Calculated properties

formula; space group; theory; result
Ni3AgSb8; R-3; r²SCAN; "colour parameter L* 85; CIE 1976 a* coordinate -1; CIE b* 2; metric chroma C*ab 2"
Be2Mn2Al3Rh5Se16; P2/m; r²SCAN; volume per atom 20.1 Å³/atom